Simulation summary

At the r²SCAN+rVV10 level, the (001) face of GeAsP (P2$_1$) (top layer As, then P) shows a displacement of surface arsenic atoms away from the middle of the slab of 0.03 angstrom. At the DFT (r2SCAN) level, Ca$_2$AuGe (P2$_1$/m) shows a CIE 1976 lightness of 78, an a* of -1, a CIELAB b* of 7 and a CIELAB chroma of 7.